Calculated properties

Q: What does PBE give for ZnBiF6 (R-3)?
A: The unit cell volume (hexagonal axes, Z = 3) is 411.1 Å³ and the volume per atom is 17.13 Å³.

Task: estimate the MACE-MPA-0 (machine-learned potential) result for 2H-ScCuO2 (P63/mmc).
Answer: unit cell volume (Z = 2) 104.5 Å³ and volume per atom 13.06 Å³

Q: What does PBE+D3(BJ) give for HfVS4 (P2/m)?
A: The unit cell volume is 113.2 Å³ and the number of formula units Z is 1.

Task: estimate the PBE result for ZrTaGe2 (Pmmm).
Answer: unit cell volume (Z = 1) 72.56 Å³

Q: What does r2SCAN give for Y4RuPt6Ge6 (Im-3m)?
A: The unit cell volume is 601.8 Å³ and the number of formula units Z is 2.

Task: estimate the r2SCAN result for RuGa2 (Fddd).
Answer: unit cell volume 336.0 Å³ and number of formula units Z 8

Q: What does r2SCAN give for Ta2VIr3 (P63/mmc)?
A: The unit cell volume (Z = 2) is 185.8 Å³.

Q: What does OFR2 give for NbAuIn2 (P4/mmm)?
A: The unit cell volume is 75.72 Å³ and the number of atoms in the cell is 4.

Task: estimate the PBE result for Zr2Sn3O10 (Cmmm).
Answer: unit cell volume 769.3 Å³ and number of atoms in the cell 60

Task: estimate the r2SCAN result for HfZr4N5 (I4/mmm).
Answer: unit cell volume 239.1 Å³ and number of formula units Z 2

Task: estimate the r2SCAN+rVV10 result for MgGaAlSnAs4 (I-4).
Answer: unit cell volume (16 atoms) 397.6 Å³

Q: What does LDA give for Pb2SSe (P4/nmm)?
A: The unit cell volume is 214.7 Å³ and the number of formula units Z is 2.

Q: What does r2SCAN+rVV10 give for K3ErBi2Te6 (C2/m)?
A: The unit cell volume (Z = 2) is 857.3 Å³.

Q: What does PET-OMat-S (machine-learned potential) give for MoCrSi2 (P21)?
A: The unit cell volume (8 atoms) is 107.2 Å³.

Q: What does r2SCAN+rVV10 give for Bi2TeBr (R-3m)?
A: The unit cell volume (hexagonal axes, 24 atoms) is 859.0 Å³ and the volume per atom is 35.79 Å³.

Task: estimate the PET-OMat-S (machine-learned potential) result for BaSnS3 (P63/mmc).
Answer: unit cell volume 267.7 Å³, number of atoms in the cell 10 and volume per atom 26.77 Å³

Q: What does SevenNet-0 (machine-learned potential) give for YGaAl2O6 (R3)?
A: The unit cell volume (hexagonal axes, 30 atoms) is 310.6 Å³.

Task: estimate the HSE06 result for Sr4Pd4Au4As4Bi3Sb (I4mm).
Answer: unit cell volume (Z = 2) 947.6 Å³

Task: estimate the PBEsol result for ScNi2Ga7 (I4/mmm).
Answer: unit cell volume 308.0 Å³, number of formula units Z 2 and volume per atom 15.40 Å³

Q: What does GFN1-xTB (tight binding) give for GaAlIn3BP6 (Cm)?
A: The unit cell volume is 530.1 Å³ and the number of formula units Z is 2.

Q: What does LDA give for LaAl2 (P6/mmm)?
A: The unit cell volume is 68.99 Å³ and the number of atoms in the cell is 3.

Q: What does MACE-MPA-0 (machine-learned potential) give for Zr3C (R-3c)?
A: The unit cell volume (hexagonal axes, Z = 6) is 452.7 Å³.

Q: What does r2SCAN+rVV10 give for Ca2Al2Sn2O9 (Pbcn)?
A: The unit cell volume (60 atoms) is 730.8 Å³ and the volume per atom is 12.18 Å³.

Task: estimate the r2SCAN result for Ba2Sc2O5 (C2/m).
Answer: unit cell volume 297.7 Å³ and number of formula units Z 2

Q: What does r2SCAN give for CsFeO2 (I-42d)?
A: The unit cell volume (Z = 4) is 293.6 Å³.

Q: What does r2SCAN+D4 give for BaGd2ZnO5 (Pnma)?
A: The unit cell volume is 510.1 Å³ and the number of atoms in the cell is 36.

Q: What does r2SCAN give for Re3Fe2 (P4132)?
A: The unit cell volume is 264.4 Å³ and the number of atoms in the cell is 20.

Task: estimate the r2SCAN result for Ca2Y2O5 (Pbam).
Answer: unit cell volume 510.5 Å³ and number of formula units Z 4

Task: estimate the PBEsol result for Sc2PtAl4Ge2 (I4/mmm).
Answer: unit cell volume (18 atoms) 319.2 Å³ and volume per atom 17.73 Å³

Q: What does HSE06 give for IrZn2 (P-62m)?
A: The unit cell volume (9 atoms) is 129.9 Å³.

Q: What does PBEsol give for BeLi2Cl4 (I-42m)?
A: The unit cell volume is 300.1 Å³ and the number of formula units Z is 2.

Q: What does PET-OMAD-S (machine-learned potential) give for CuIn2AsTe2 (I-4m2)?
A: The unit cell volume is 351.1 Å³ and the number of formula units Z is 2.